formula  symmetry  system  theory  v_median of heat-carrying phonons [km/s]
BSeF  R3m  at 600 K  r2SCAN+rVV10  3.7